First-principles data

Calculations on alpha-GaPO4 [P3121] with SevenNet-0+D3(BJ) (machine-learned potential) yield a volume of the conventional unit cell of 233.1 Å³ and a number of atoms in the cell of 18.
With GGA-PBEsol, we obtain for MoP [P6̄m2, hexagonal] a cell volume (Z = 1) of 28.25 Å³.
With DFT-LDA, we obtain for C49 ZrSi₂ a unit cell volume (Z = 4) of 192.1 Å³ and a volume per atom of 16.01 Å³.
Calculations on Sn₂Zn₂CaBa [P3̄m1, trigonal] with r2SCAN+SOC yield a conventional cell volume of 167.5 Å³, a number of atoms in the cell of 6 and a volume per atom of 27.91 Å³.